Calculated properties

[r2SCAN and HSE06] barium lanthanum copper oxide BaLa4Cu5O12 (#83): high-frequency dielectric constant = 5.13, lattice contribution to the permittivity ε_latt = 17.1, index of refraction (n) = 2.27, birefringence δ = 0.084, reflectance R (hν < Eg) = 0.150, αe = 39.9 Å³ per formula unit
[PBEsol] magnesium zinc sulfide MgZn5S6 (#21), -1% axial strain in the [001] direction: electron effective mass = 0.18 mₑ
[r2SCAN] HfZrGe2 (R-3m): PDOS(EF) of hafnium 5d orbitals per eV per atom of Hf = 0.19, PDOS(EF) of zirconium 4d orbitals per eV per atom of Zr = 0.23, PDOS(EF) of germanium 4s orbitals per eV per atom of Ge = 0.002, PDOS(EF) of germanium 4p orbitals per eV per atom of Ge = 0.19
[r2SCAN+rVV10] tetragonal HfO2(001) deposited on AlInN2(100) [wurtzite (11-20)]: work of separation = 2.48 J m⁻², shortest nearest-neighbour distance across the interface = 1.77 angstrom, interface dipole Δ = 0.32 eV